Zr3CoNi2Al3 in P-62m; r2SCAN; unit cell volume: 141.9 Å³; number of atoms in the cell: 9; volume per atom: 15.77 Å³
TaNbBeB in Amm2; r2SCAN; volume of the conventional unit cell (8 atoms): 96.96 Å³
ScSiGe in Cmcm; r2SCAN; volume of the unit cell (12 atoms): 211.0 Å³; volume per atom: 17.59 Å³
Ba4Ag2O in P21/m; r2SCAN; volume of the conventional unit cell (Z = 2): 556.9 Å³
Na in P63/mmc; SevenNet-0 (machine-learned potential); cell volume V: 75.05 Å³; number of atoms in the cell: 2
PbIn4Te3 in I4/mcm; r2SCAN+rVV10; volume of the conventional unit cell (32 atoms): 977.0 Å³
CoNi in Pm-3m; optB86b-vdW; volume of the conventional unit cell (Z = 1): 21.49 Å³
CsMgP in P4/nmm; HSE06; unit cell volume: 177.4 Å³; number of formula units Z: 2
TiBiAlRuO6 in R3; MACE-MPA-0 (machine-learned potential); cell volume (hexagonal axes, 30 atoms): 345.2 Å³
V5Mo6Al in Cmmm; r2SCAN; cell volume V: 350.4 Å³; number of atoms in the cell: 24; volume per atom: 14.60 Å³
V6CoNi in Pm-3; PBEsol; unit-cell volume (8 atoms): 97.10 Å³; volume per atom: 12.14 Å³
V3Cr5 in Im-3m; MACE-MPA-0 (machine-learned potential); unit-cell volume (16 atoms): 197.1 Å³
BaFe2HfO6 in R3; PET-OMat-S (machine-learned potential); unit cell volume (hexagonal axes, Z = 3): 385.8 Å³
orthorhombic SrPbO3; HSE06; conventional cell volume (Z = 4): 291.2 Å³
Ca3Cu2Ge4 in C2/m; r2SCAN; cell volume V (Z = 2): 382.7 Å³
CoCu in C2/m; PBE; volume of the conventional unit cell: 91.53 Å³; number of formula units Z: 4; volume per atom: 11.44 Å³